DFT results

At the HSE level, Na$_{10}$O$_3$Br$_4$ [I4/mmm, tetragonal] shows a calculated band-gap energy of 3.39 eV.
According to HSE, HfBaSi2O7 [C2] has a calculated band-gap energy of 6.67 eV.
At the TASK level, SnGeCSi$_5$ [P222, orthorhombic] (uniaxially strained by +3% along [001]) shows a calculated band-gap energy of 0.00 eV.
At the HISS level, CdSn$_2$I$_6$ [C2/m, monoclinic] shows a calculated band-gap energy of 2.45 eV.
At the HSE level, Ac$_2$SeCl$_2$ [R-3m, rhombohedral] shows a calculated band-gap energy of 0.00 eV.
At the rev-vdW-DF2 level, mercury(II) cyanamide [P2$_1$/c, monoclinic] (biaxial ε$_∥$ = -1.5%, (010) plane) shows a calculated band-gap energy of 1.80 eV.
At the HSE level, ordered BaCu$_2$Sn$_{0.5}$Ge$_{1.5}$ [P-4m2, tetragonal] shows a calculated band-gap energy of 0.00 eV.
According to HSE, Cr2VO6 [P42/mnm] has a calculated band-gap energy of 0.00 eV.
At the HSE level, C$_{15}$H$_{16}$ClN$_3$O$_4$ [P-1, triclinic] shows a calculated band-gap energy of 3.58 eV.
At the HSE level, AgSc(CO$_3$)$_2$ [C2/c, monoclinic] shows a calculated band-gap energy of 4.93 eV.
At the r2SCAN0+SOC level, CsZnP [P-6m2] (-2.4% uniaxial strain along [1-100], other dimensions held) shows a calculated band-gap energy of 2.20 eV.
According to HSE, ordered Zr$_{0.75}$Ti$_{0.25}$Fe$_2$ [R3m, rhombohedral] has a calculated band-gap energy of 0.00 eV.
According to GGA-PBEsol, Hf$_3$O [R-3c, rhombohedral] has a calculated band-gap energy of 0.00 eV.
When In0.5Al0.5N (alloy, wurtzite, P63mc) is measured, the optical gap is 2.56 eV (film, sputtered on sapphire, degenerate n-type 10^20-10^21 cm-3, Burstein-Moss shifted). At the HSE level, ordered In$_{0.5}$Al$_{0.5}$N [P3m1, trigonal] shows a calculated band-gap energy of 2.09 eV.
At the HSE level, Sb$_3$AsTe$_6$ [P2$_1$/m, monoclinic] shows a calculated band-gap energy of 0.38 eV.
At the M06-HF level, CuAsN2 [I-42d] (on the lattice of CuPN2) shows a calculated band-gap energy of 9.65 eV.